First-principles data

## KMn4As3 in #123
r2SCAN+rVV10 results
cell volume (8 atoms): 171.8 Å³